Mo₂Si₂O₇ in C2/m, No. 12 | r²SCAN+U, quasi-harmonic to first order, at constant pressure, with the electrons' part, if any | heat capacity at constant pressure at 300 K by r2SCAN+U 184 J/(mol K)
FeAlTiO₅ in Cmc2₁, No. 36 | r²SCAN+U, quasi-harmonic to first order, at constant pressure, with the electrons' part, if any | heat capacity at constant pressure at 300 K by r2SCAN+U 144.8 J/(mol K)
NiPtF₆ in R-3, No. 148 | r²SCAN+U, quasi-harmonic to first order, at constant pressure, with the electrons' part, if any | heat capacity at constant pressure at 300 K by r2SCAN+U 163.2 J/(mol K)
NiO in Fm-3m | r²SCAN+U, quasi-harmonic to first order, at constant pressure, with the electrons' part, if any | heat capacity at constant pressure at 300 K by r2SCAN+U 41.0 J/(mol K) [experiment: heat capacity = 44.31 J/(mol K) (298 K)]
MgVO3 in Cmcm | r²SCAN+U, quasi-harmonic to first order, at constant pressure, with the electrons' part, if any | heat capacity at constant pressure at 300 K by r2SCAN+U 89.5 J/(mol K)
Mg2Pd3Ti2O12 in P-1 | r²SCAN+U, quasi-harmonic to first order, at constant pressure, with the electrons' part, if any | heat capacity at constant pressure at 300 K by r2SCAN+U 346 J/(mol K)
MnZrO₃ in R3c, No. 161 | r²SCAN+U, quasi-harmonic to first order, at constant pressure, with the electrons' part, if any | heat capacity at constant pressure at 300 K by r2SCAN+U 101.0 J/(mol K)
BaNd₂NiO₅ in Immm, No. 71 | r²SCAN+U, quasi-harmonic to first order, at constant pressure, with the electrons' part, if any | heat capacity at constant pressure at 300 K by r2SCAN+U 197.1 J/(mol K)